Simulation summary

Q: What does r2SCAN+rVV10 give for Li2InBr3 (P-4m2)?
A: The energy above hull is 44 meV/atom, the cohesive energy is 3.08 eV/atom and the density is 3.85 g/cm³.

Task: estimate the r2SCAN+rVV10 result for Pnma NiSi(001) on Fm-3m PbTe(100) (remark: this method failed a lab check: work of separation).
Answer: work of separation 1.09 J/m²

Q: What does AM05 give for AlGaSnBi2 (P42/mmc, tetragonal)?
A: The calculated band gap is 0.0 eV.

Q: What does HSEsol give for Sr3MoSe6 (C2/m) (remark: doubtful: a missing or small moment may come from starting with too little spin, or none)?
A: The calculated band gap is 0.0 eV.

Task: estimate the PBEsol result for Mg3Hg3Se2S4 (Cm, monoclinic).
Answer: bulk modulus 54 GPa

Task: estimate the r2SCAN+rVV10 result for TlSrPS4 (Pnma, orthorhombic).
Answer: calculated band gap 2.2 eV

Task: estimate the r2SCAN result for Al8Ge (I4/mmm, tetragonal).
Answer: bulk modulus 89 GPa

Task: estimate the HSE06 result for Cs2Ag2TiS4 (P42/mcm, tetragonal).
Answer: electronic permittivity 4.45, refractive index 2.11, birefringence 0.156, reflectance below the gap 0.127 and electronic polarisability 31.3 Å³ per formula unit

Task: estimate the r2SCAN+rVV10 result for Ba2CuAuSb2 (P-6m2, hexagonal).
Answer: field gradient Vzz (Ba) -2.40 ×10²¹ V/m², field gradient's asymmetry (Ba) 0.00, quadrupole coupling size (Ba) 13.7 MHz, highest NQR line (Ba) 6.83 MHz, field gradient Vzz (Cu) 7.88 ×10²¹ V/m² and field gradient's asymmetry (Cu) 0.00

Q: What does r2SCAN give for Pr3NiTe (Cmcm)?
A: The bulk modulus is 49 GPa.

Task: estimate the a calculation of effective masses (r2SCAN on HSE06's structure, without spin-orbit coupling) result for K2MgSiTe4 (I-42m, tetragonal).
Answer: distance from the electrons' edge to the other spin's 0.00 eV, electrons' distance to the next band at their edge 2.07 eV, holes' least distance to the next band, among the states near their edge 0.19 eV, hole mass in the lightest direction 0.82 mₑ, hole mass in the heaviest direction 1.92 mₑ and distance from the holes' edge to the other spin's 0.00 eV

Q: What does r2SCAN on a learned potential's paths give for Mg migration by the interstitial mechanism in MgPd5P (P4/mmm) (path: the easiest)?
A: The migration barrier is 2.07 eV.

Q: What does r2SCAN+rVV10 give for C12H10CuN12 (P-1, triclinic)?
A: The mean Bader basin volume (Cu) is 9.9 Å³, the mean Bader basin volume (C) is 8.2 Å³, the mean Bader basin volume (N) is 16.7 Å³ and the mean Bader basin volume (H) is 4.7 Å³.

Task: estimate the r2SCAN result for ScRu2 (P63/mmc, hexagonal).
Answer: bulk modulus 204 GPa

Task: estimate the r2SCAN result for LaRh2Al2 (I4/mmm, tetragonal).
Answer: plasma frequency 3.58 eV, rms Fermi velocity 4.52 ×10⁵ m/s, resistivity times mean free path 18.4 ×10⁻¹⁶ Ω m², lowest plasma frequency 1.68 eV, highest plasma frequency 4.22 eV and resistivity times mean free path along best axis 13.3 ×10⁻¹⁶ Ω m²

Task: estimate the r2SCAN result for NiCu (Pnma, orthorhombic).
Answer: magnetisation 0.28 T and spin polarisation at Fermi level -53 %

Q: What does derived from AMSET without the carriers' screening of phonons (r2SCAN's bands fitted to HSE06's, with spin-orbit coupling), and from the phonons' Boltzmann equation (r2SCAN+U) give for Sr4Cu2O7 (P21/c, monoclinic)?
A: The peak figure of merit with holes at 600 K for the lattice scaled from 300 K is 0.0473.

Task: estimate the r2SCAN+rVV10 result for K6Ti2OS6 (P21/c, monoclinic).
Answer: calculated band gap 2.8 eV

Task: estimate the r2SCAN result for MnZn3 (I4/mmm, tetragonal).
Answer: net moment 0.0 μB per atom

Q: What does HSE06 give for the neutral point defect Mo(Ti) in TiMoPd6 (Pmm2, orthorhombic) (32-atom cell, μ_i = μ_i(pure element)) (remark: doubtful: it includes the strain energy of another functional's geometry)?
A: The defect formation energy is 2.7 eV.

Q: What does r2SCAN give for ScPd2Ga2Sn (P-3m1, trigonal)?
A: The field gradient Vzz (Sn) is -11.2 ×10²¹ V/m² and the field gradient's asymmetry (Sn) is 0.00.

Q: What does r2SCAN give for La2MnZnN (P4/mmm, tetragonal)?
A: The mean Bader basin volume (La) is 23.6 Å³, the mean Bader basin volume (Mn) is 18.7 Å³, the mean Bader basin volume (Zn) is 27.4 Å³ and the mean Bader basin volume (N) is 13.3 Å³.

Task: estimate the r2SCAN result for the point defect Co(B) in Mg3BN3 (P4/mmm, tetragonal) (substituted fraction x = 1/8) (remark: doubtful: the moment doesn't fit the electron count, so bands are partly filled on this k-mesh).
Answer: calculated widest gap near the Fermi level 1.200 eV and calculated gap between filled and empty levels 0.000 eV

Task: estimate the HSE06 result for the RbK5As2 (11-20) surface (P3m1, trigonal) (thickness t = 11.5 Å).
Answer: surface electron affinity 2.1 eV

Q: What does HSE06 give for In2Al2Se3S (Cm, monoclinic)?
A: The calculated band gap is 0.0 eV.

Q: What does r2SCAN+rVV10 give for P-3m1 Li2CeN2(0001) on R3m InSe(0001)?
A: The work of separation is 0.40 J/m², the shortest distance across is 2.62 Å and the interface dipole is -1.66 eV.

Q: What does r2SCAN with HSE06 band edges give for the point defect Li(Mg) in kotoite-type Mg3(BO3)2 (Wyckoff position 2a (0, 0, 0)) (remark: further charges may be stable)?
A: The emission width at 300 K (electron capture at charge 0) is 0.84 eV.

Q: What does HSE06 give for Ga2AlP3 (P3m1)?
A: The calculated least direct gap is 2.83 eV.

Task: estimate the r2SCAN+rVV10 result for In2SnSe4 (P-42m, tetragonal).
Answer: volume 32 Å³ per atom

Q: What does r2SCAN give for Ni6SnTe2 (I4mm, tetragonal)?
A: The net moment is 0.0 μB per atom.

Q: What does r2SCAN give for Hf2Ni3Si4 (Cmce, orthorhombic)?
A: The electrons per atom (filled shells, Hf 5d) is 3.4, the band centre from the Fermi level (filled shells, Hf 5d) is -3.20 eV, the electrons per atom (filled shells, Ni 3d) is 8.9, the band centre from the Fermi level (filled shells, Ni 3d) is -2.89 eV, the electrons per atom (filled shells, Si 3p) is 2.9 and the band centre from the Fermi level (filled shells, Si 3p) is -4.61 eV.

Q: What does r2SCAN give for delta-UO3?
A: The density is 6.69 g/cm³, the energy above competing phases is 15 meV/atom and the cohesive energy is 6.72 eV/atom.
As measured, it has a density of 6.7 g/cm³ (δ, cubic).